First-principles data

When tetragonal Ca₄Sr₅Ba₄ (space group I4/m) is calculated with DFT (r2SCAN), the zz component of the Ba electric-field-gradient tensor in its principal axis system is -3.79 ×10²¹ V/m², the asymmetry parameter of the electric field gradient at Ba is 0.71, the magnitude of CQ(Ba) is 21.6 MHz, the highest-frequency Ba NQR line is 11.7 MHz, the zz component of the Ca electric-field-gradient tensor in its principal axis system is 0.43 ×10²¹ V/m² and the asymmetry parameter of the electric field gradient at Ca is 0.29.
We ran DFT (r2SCAN) on tetragonal Ni₉Cr₂Ge (space group P4/mmm) and found that its zz component of the Cr electric-field-gradient tensor in its principal axis system is 0.23 ×10²¹ V/m², its asymmetry parameter of the electric field gradient at Cr is 0.00, its magnitude of CQ(Cr) is 0.835 MHz, its highest-frequency Cr NQR line is 0.417 MHz, its zz component of the Ge electric-field-gradient tensor in its principal axis system is 0.07 ×10²¹ V/m² and its asymmetry parameter of the electric field gradient at Ge is 0.00.
When orthorhombic BiIn₁₄Sb (space group Amm2) is calculated with DFT (r2SCAN), the zz component of the Bi electric-field-gradient tensor in its principal axis system is 38.2 ×10²¹ V/m², the asymmetry parameter of the electric field gradient at Bi is 0.53, the magnitude of CQ(Bi) is 390 MHz, the highest-frequency Bi NQR line is 63.5 MHz, the zz component of the Sb electric-field-gradient tensor in its principal axis system is 11.9 ×10²¹ V/m² and the asymmetry parameter of the electric field gradient at Sb is 0.45.
When orthorhombic Bi₂ZnSrK₂ (space group Pmc2₁) is calculated with r2SCAN+rVV10, the zz component of the Sr electric-field-gradient tensor in its principal axis system is 2.11 ×10²¹ V/m², the asymmetry parameter of the electric field gradient at Sr is 0.09, the magnitude of CQ(Sr) is 15.5 MHz, the highest-frequency Sr NQR line is 2.59 MHz, the zz component of the Zn electric-field-gradient tensor in its principal axis system is 2.06 ×10²¹ V/m² and the asymmetry parameter of the electric field gradient at Zn is 0.85.
When orthorhombic Al₅AgPtCa (space group Imm2) is calculated with DFT (r2SCAN), the zz component of the Ca electric-field-gradient tensor in its principal axis system is 3.16 ×10²¹ V/m², the asymmetry parameter of the electric field gradient at Ca is 0.09, the magnitude of CQ(Ca) is 3.12 MHz, the highest-frequency Ca NQR line is 0.668 MHz and the zz component of the Ag electric-field-gradient tensor in its principal axis system is 2.31 ×10²¹ V/m².
We ran DFT (r2SCAN) on monoclinic V₁₆SiC₄ (space group C2/m) and found that its zz component of the Si electric-field-gradient tensor in its principal axis system is -1.26 ×10²¹ V/m², its asymmetry parameter of the electric field gradient at Si is 0.25, its zz component of the C electric-field-gradient tensor in its principal axis system is 1.00 ×10²¹ V/m² and its asymmetry parameter of the electric field gradient at C is 0.49.
When EuPdP (space group P63/mmc) is calculated with DFT (r2SCAN), the zz component of the Eu electric-field-gradient tensor in its principal axis system is -2.68 ×10²¹ V/m², the asymmetry parameter of the electric field gradient at Eu is 0.00, the magnitude of CQ(Eu) is 58.4 MHz, the highest-frequency Eu NQR line is 17.5 MHz, the zz component of the P electric-field-gradient tensor in its principal axis system is -4.38 ×10²¹ V/m² and the asymmetry parameter of the electric field gradient at P is 0.00.
When Li2SeO4 (space group R-3) is calculated with DFT (r2SCAN), the zz component of the Se electric-field-gradient tensor in its principal axis system is -1.20 ×10²¹ V/m² and the asymmetry parameter of the electric field gradient at Se is 0.46.
When Sc6AgGa2 (space group P42/mnm) is calculated with DFT (r2SCAN), the zz component of the Ag electric-field-gradient tensor in its principal axis system is 1.46 ×10²¹ V/m², the asymmetry parameter of the electric field gradient at Ag is 0.80, the zz component of the Ga electric-field-gradient tensor in its principal axis system is -2.25 ×10²¹ V/m², the asymmetry parameter of the electric field gradient at Ga is 0.91, the magnitude of CQ(Ga) is 9.30 MHz and the highest-frequency Ga NQR line is 5.25 MHz.
When orthorhombic MnK₂Se₂ (space group Ibam) is calculated with r2SCAN+rVV10, the zz component of the K electric-field-gradient tensor in its principal axis system is -1.02 ×10²¹ V/m², the asymmetry parameter of the electric field gradient at K is 0.00, the magnitude of CQ(K) is 1.49 MHz, the highest-frequency K NQR line is 0.745 MHz, the zz component of the Mn electric-field-gradient tensor in its principal axis system is -1.35 ×10²¹ V/m² and the asymmetry parameter of the electric field gradient at Mn is 0.15.
We ran DFT (r2SCAN) on monoclinic Au₅Sr₁₂N₂ (space group C2/m) and found that its zz component of the N electric-field-gradient tensor in its principal axis system is -0.45 ×10²¹ V/m², its asymmetry parameter of the electric field gradient at N is 0.49, its magnitude of CQ(N) is 0.224 MHz and its highest-frequency N NQR line is 0.196 MHz.
When orthorhombic AuPd₃Ca (space group Imma) is calculated with DFT (r2SCAN), the zz component of the Ca electric-field-gradient tensor in its principal axis system is 2.43 ×10²¹ V/m², the asymmetry parameter of the electric field gradient at Ca is 0.88, the magnitude of CQ(Ca) is 2.40 MHz and the highest-frequency Ca NQR line is 0.472 MHz.
When trigonal Ti₄Ge₂CN (space group P3̄m1) is calculated with DFT (r2SCAN), the zz component of the Ge electric-field-gradient tensor in its principal axis system is -20.4 ×10²¹ V/m², the asymmetry parameter of the electric field gradient at Ge is 0.00, the magnitude of CQ(Ge) is 96.6 MHz, the highest-frequency Ge NQR line is 16.1 MHz, the zz component of the C electric-field-gradient tensor in its principal axis system is 0.17 ×10²¹ V/m² and the asymmetry parameter of the electric field gradient at C is 0.00.
We ran DFT (r2SCAN) on tetragonal Zn₂CuNi (space group P4/mmm) and found that its zz component of the Ni electric-field-gradient tensor in its principal axis system is 1.89 ×10²¹ V/m², its asymmetry parameter of the electric field gradient at Ni is 0.00, its magnitude of CQ(Ni) is 7.39 MHz, its highest-frequency Ni NQR line is 3.69 MHz, its zz component of the Cu electric-field-gradient tensor in its principal axis system is 1.72 ×10²¹ V/m² and its asymmetry parameter of the electric field gradient at Cu is 0.00.
When C3H10Cd2N2Se2 (space group Cmc21) is calculated with r2SCAN+rVV10, the zz component of the N electric-field-gradient tensor in its principal axis system is -6.85 ×10²¹ V/m², the asymmetry parameter of the electric field gradient at N is 0.36, the magnitude of CQ(N) is 3.39 MHz, the highest-frequency N NQR line is 2.85 MHz, the zz component of the Cd electric-field-gradient tensor in its principal axis system is 5.01 ×10²¹ V/m² and the asymmetry parameter of the electric field gradient at Cd is 0.73.
We ran DFT (r2SCAN) on MgPdPtAu (space group Pmmm) and found that its zz component of the Mg electric-field-gradient tensor in its principal axis system is 0.49 ×10²¹ V/m², its asymmetry parameter of the electric field gradient at Mg is 0.77, its magnitude of CQ(Mg) is 2.37 MHz, its highest-frequency Mg NQR line is 0.652 MHz, its zz component of the Pd electric-field-gradient tensor in its principal axis system is -3.85 ×10²¹ V/m² and its asymmetry parameter of the electric field gradient at Pd is 0.40.